DFT results

Q: What does r2SCAN+rVV10 give for Br6GePb2 [P31m]?
A: The volume of the conventional unit cell (9 atoms) is 279.9 Å³ and the volume per atom is 31.10 Å³.

Task: estimate the DFT (PBEsol) result for IrPdPt2Si4 [Pm].
Answer: volume of the conventional unit cell (8 atoms) 116.6 Å³ and volume per atom 14.57 Å³

Task: estimate the r2SCAN meta-GGA result for LaYRhAg [F-43m].
Answer: volume of the conventional unit cell (16 atoms) 375.8 Å³

Task: estimate the DFT (PBEsol) result for AlRuSc2 [Fm-3m].
Answer: volume of the conventional unit cell (Z = 4) 276.8 Å³